orthorhombic CsVO3 (Pbcm) by r²SCAN => energy above the hull (EAH) 0.0 meV/atom, E_coh per atom 5.33 eV/atom, density ρ 3.96 g/cc
cubic Rb2LiAsF6 (Fm-3m) by rVV10 => atomic volume 14.8 Å^3/atom
triclinic CuPuF6 (P-1) by r2SCAN+U => zz component of the Cu electric-field-gradient tensor in its principal axis system -23.7 ×10²¹ V/m², quadrupole asymmetry parameter for copper 0.04, modulus of the copper nuclear quadrupole coupling e²Qq/h 126 MHz, highest-frequency Cu NQR line 63.2 MHz
CaPuO2Br (P21/m) by r2SCAN shifted to the HSE06 gap => index of refraction at 44° to the a-axis for a wavelength of 589 nm 1.93, n(589 nm) at 30° from c 2.01, RI at 589 nm (along b) 2.12
tetragonal ScTi2Mo (P4/mmm) by r²SCAN => modulus of the titanium nuclear quadrupole coupling e²Qq/h 9.56 MHz, highest-frequency Ti NQR line 2.05 MHz, zz component of the Mo electric-field-gradient tensor in its principal axis system 5.82 ×10²¹ V/m², quadrupole asymmetry parameter for molybdenum 0.00, modulus of the molybdenum nuclear quadrupole coupling e²Qq/h 3.10 MHz, highest-frequency Mo NQR line 0.929 MHz
tetragonal ordered Cs0.5Rb1.5Te (P-4m2) by PBEsol => enthalpy of formation -0.99 eV/atom
monoclinic La6PS5 (C2/m) by r2SCAN+rVV10 => modulus of rigidity (G) 45.2 GPa, Young's modulus E 115 GPa, Poisson coefficient 0.27, density ρ 5.53 g/cc, bulk modulus B 85.4 GPa, elastic anisotropy (universal index) 1.9
trigonal Th2CH2 (P-3m1), spin-orbit: if heavy by the bands' velocities (r2SCAN, with PBEsol's spin-orbit correction) => r2SCAN plasma frequency 3.57 eV
orthorhombic Co6Al5Si (Cmmm) by r²SCAN => modulus of rigidity (G) 129 GPa, Young's modulus E 316 GPa, Poisson coefficient 0.23, density ρ 6.39 g/cc, bulk modulus B 193 GPa, elastic anisotropy (universal index) 0.34
tetragonal Zr4CrZn3 (P4/mmm) by r²SCAN => σ_abs/V for a small spherical nanoparticle in water at λ = 400–700 nm 12 μm²/μm³, σ_abs/V for a small spherical nanoparticle in water at λ = 700–1350 nm 4.7 μm²/μm³
vacancy-ordered double perovskite K2TiCl6 (Fm-3m) by r2SCAN+rVV10 => band gap pressure coefficient -37.0 meV/GPa, computed change in band gap per unit volumetric strain 0.77 eV, computed rate of change of the minimum vertical gap with the natural logarithm of volume 0.80 eV, bulk modulus B 20.8 GPa
Cr2AlC(0001) [P63/mmc] on a Si(111) [Fd-3m] substrate by r2SCAN+rVV10 => minimum distance across the interface d_min 2.28 Å
Sb on Si(001) by r2SCAN with HSE06 band edges => φ_Bn 0.23 eV, φ_Bp 0.89 eV [measured: Sb on Si: Schottky barrier for electrons 0.3 eV (100 to 200 K, n-type, polycrystalline contact, (111) and (100) faces, C-V), Schottky barrier for holes 0.19 eV (single crystal, (100) face, p-type Si, Sb thickness in monolayer regime, synchrotron core-level spectroscopy)]
tetragonal Cu2MgSnTe4 (I-4), (102) facet by r²SCAN (remark: may be polar) => surface energy σ 0.41 J m⁻²
orthorhombic Ga5Bi (Cmmm) by r²SCAN => unscreened Drude ħω_p 9.06 eV, minimum Drude plasma frequency over polarization directions 8.63 eV, lowest plasmon frequency 13.55 eV, LSPR quality factor −ε′/ε″ (λ = 633 nm) 1.6, solar absorptance of an opaque sample 14 %, visible transmittance T_vis at a film thickness of 10 nm 12 %
monoclinic Pb3Cu2I8 (C2/m) by r2SCAN+rVV10 => enthalpy of formation -0.53 eV/atom
trigonal Nb3Fe7CoAl (P3m1) by r2SCAN + SOC => MAE per unit volume -0.46 MJ/m³, E_MAE -0.058 meV per magnetic atom, magnetization due to electron spin 1.20 T
cubic Ni2Sc2O7 (Fd-3m), temp. 600 K by r2SCAN+U => size of cubic forces relative to harmonic forces in per cent for classical thermal motion 17, four-phonon share of heat-carrying phonon scattering in per cent 13, wave-like tunneling share of κ_L in percent 18
monoclinic Pd5Cu2Au5 (C2/m) by r²SCAN => total DOS at the Fermi energy calculated with SOC 0.43 per eV per atom
4H-SiC, vacancy–B defect pair (V_C–B_Si) by HSE06 => trap level E_t − E_v (+/0) 2.15 eV, trap depth E_c − E_t (+/0) 0.99 eV, trap level E_t − E_v (0/−) 2.66 eV, trap depth E_c − E_t (0/−) 0.48 eV
hexagonal TiAuAl (P63/mmc), +1.5% (10-10) biaxial strain, out-of-plane dimension fixed by EAM (force field) => E_strain 5.047 meV/atom, ⟨σ_∥⟩ (tension positive) 2.949 GPa
tetragonal CoPd2Cu (P4/mmm) by r²SCAN => nearest-neighbour Co–Pd distance 2.62 Å, nearest-neighbour Pd–Cu distance 2.64 Å
rhombohedral Mg3Rh4Bi (R-3m) by r²SCAN => σ_abs/V for a small spherical nanoparticle in water at λ = 400–700 nm 19 μm²/μm³, σ_abs/V for a small spherical nanoparticle in water at λ = 700–1350 nm 5.1 μm²/μm³
tetragonal BaAg6Si2 (P4/mmm) by r²SCAN => N(E_F) 0.27 per eV per atom
tetragonal SrTiO3, vacancy-mediated O self-diffusion, doubly positive by RPA+ on r2SCAN's orbitals (remark: not checked against measurements) => E_mig for a single NN jump of 2.77 Å 0.57 eV
tetragonal Mn2Hf2CSi2 (I4/mmm), ISPIN = 1 by LDA => mean density of states in a window of roughly ±0.4 eV centred on E_F 0.869 states/eV per atom
ZrS3(001) [P21/m] on a Ho2O3(110) [Ia-3] substrate by r2SCAN+rVV10 => work per unit area to separate the interface into two free surfaces 0.51 J m⁻², minimum distance across the interface d_min 2.98 Å, interface dipole potential 0.04 eV
tetragonal ordered CdSn0.5Si0.5Sb2 (I-42m) by MACE-MPA-0 (machine-learned potential) => stiffness matrix element C44 15.06 GPa, Poisson's ratio (Voigt–Reuss–Hill average) 0.369, v_L (polycrystal) 3.156 km s⁻¹, polycrystalline transverse sound velocity 1.436 km s⁻¹, Debye characteristic temperature from elastic data 148.9 K
tetragonal V3WMo4 (P4/mmm) by r²SCAN => total DOS at the Fermi energy calculated with SOC 0.53 per eV per atom
orthorhombic La6Cu5Au (Immm) by r²SCAN => width of the hyperbolic region 0.00 eV, average interband dielectric loss factor ε″ over the 800–2500 nm band 21
monoclinic Ca3Ag4Al7 (C2/m) by r²SCAN => elastic modulus c11 125 GPa, elastic modulus c12 39.3 GPa, elastic modulus c13 41.2 GPa, elastic modulus c22 129 GPa, elastic modulus c23 56.5 GPa, elastic modulus c33 104 GPa
orthorhombic SrCo2NbN3 (Cmmm) by r²SCAN (remark: the magnetic order is undecided) => highest magnetic moment on any atom 2.10 Bohr magnetons, magnetization 0.40 T, abs(P(E_F)) 62 %, energy change from FM to the most stable non-FM ordering 0.0 meV per magnetic atom